Calculated properties

HISS predicts that the Mg2CdZnSe4 (010) surface (No. 8) (4.2 Å slab) has a surface ionization energy of 7.10 eV.

DFT-r2SCAN predicts that Sr3Au4Sn2 (No. 12) has a shear modulus of 22.7 GPa, a Young's modulus of 60.2 GPa, a Poisson ratio of 0.32, a density of 9.00 g/cm³, a hydrostatic bulk modulus of 54.3 GPa and a universal anisotropy index of 0.42.

r²SCAN + SOC predicts that free holes in BaAu2 (No. 191) (remark: The undoped crystal's own electrons and holes change the coefficient by 10 μV/K or more up to 10²¹ per cm³ at 300 K, up to 10²¹ at 600 K and up to 10²¹ at 900 K, and the second set's often at heavier doping and lower temperature too. Those values, of which some even have their sign reversed, hang on the overlap, and on giving electrons and holes the same relaxation time. r2SCAN can close a real gap. HSE06 gives these bands no gap) has a Seebeck coefficient at 900 K (doping 1e+18 per cm³) of -17 μV/K, a Seebeck coefficient at 900 K (doping 1e+19 per cm³) of -17 μV/K, a Seebeck coefficient at 900 K (doping 1e+20 per cm³) of -17 μV/K and a Seebeck coefficient at 900 K (doping 1e+21 per cm³) of -16 μV/K.

DFT-r2SCAN predicts that K2LiScI3Br3 (No. 8) has a highest zone-centre vibration of the computed cell of 252.4 cm⁻¹ and an energy of mixing from K2LiScBr6 and K2LiScI6 in the I4/m structure of 1.002 meV/atom.

MACE-MPA-0+D3(BJ) (machine-learned potential) gives ZrS2 (No. 186) a lowest optical phonon at the zone centre (negative if imaginary) of 17.42 cm⁻¹.

DFT-PBEsol gives Zr2NiSi2 (No. 127) a calculated band gap of 0.00 eV.

r²SCAN+rVV10 gives Zn2OSe (No. 129) a volume of 18.2 Å³/atom.

r²SCAN with HSE06 band edges predicts that Y3Si5 deposited on silicon (111), with interfacial Pd (remark: this method failed its lab check) has an electron barrier of 0.19 eV and a hole barrier of 0.93 eV.

r²SCAN+rVV10 predicts that Rb3GeCl7 (P4/mbm) has an energy above hull of 46 meV/atom, a cohesive energy of 3.20 eV/atom and a density of 3.04 g/cm³.

PET-OMat-S (machine-learned potential) predicts that Sc4Rh4TeS3 (P-43m) has a bulk modulus of 117 GPa.

DFT-r2SCAN gives ZrTa2C2 (No. 166) a shear modulus of 165 GPa and a Young's modulus of 406 GPa.

r²SCAN+rVV10 gives V2O5 (2L) a work of separation of 0.441 J/m², a shear stiffness of 83.3 GPa/nm and a gap between the layers' outermost nuclei of 0.096 Å.

DFT-r2SCAN gives Sr3Al2Si4 (No. 12) a states at the Fermi level of 0.048 per eV per atom.

r²SCAN with HSE06 band edges predicts that an erbium substitutional on arsenic (ErAs) in Ga2Al2As2O9 (No. 55) (remark: 4f levels left out) has a transition level above valence band (+1/0) of 0.88 eV, a transition level below conduction band (+1/0) of 4.12 eV, a transition level above valence band (0/-2) of 4.26 eV and a transition level below conduction band (0/-2) of 0.74 eV.

DFT-r2SCAN gives HfNi2Si2 (I4/mmm) (+1.5% uniaxial strain along [100], other dimensions held) a mean distance to the nearest neighbour of 2.379 Å, a shortest distance from Hf to its first shell of neighbours of 2.892 Å and a longest distance from Hf to its first shell of neighbours of 3.069 Å.

DFT-r2SCAN gives GdPu2H8 (No. 71) a sizes of spin moments (with spin-orbit coupling, Gd) of 6.81 μB and a sizes of spin moments (with spin-orbit coupling, Pu) of 4.22 μB.